Computed values

When Br (Cmce) is calculated with r²SCAN+D3(BJ), the unit-cell volume (8 atoms) is 250.3 Å³.
When full-Heusler Co2MnSn is calculated with PET-OMATPES (a learned potential that was trained on r²SCAN), at its own relaxed structure and not DFT's, the unit cell volume is 211.4 Å³ and the number of formula units Z is 4.
We ran HSE on BaSr3Sn4O12 (Pm) and found that its unit cell volume is 268.4 Å³ and its number of formula units Z is 1.
We ran MACE-MPA-0 (machine-learned potential) on FeNi2O4 (Fd-3m) and found that its unit cell volume (56 atoms) is 587.0 Å³.